compound & method & shortest nearest-neighbor distance across the interface [angstrom] \\
\hline
trigonal GeO₂(101̄0) on an orthorhombic Ca₂SnO₄(010) substrate & r2SCAN+rVV10 & 1.77 \\
orthorhombic Cu₃Ge(100) on a cubic C(111) substrate & r2SCAN+rVV10 & 2.04 \\